Computed values

derived from r2SCAN and from diffusion Monte Carlo on cohesion (with LDA's fixed nodes) run on huntite-type YAB finished: cohesive energy per unit volume from diffusion Monte Carlo = 0.751 eV/Å³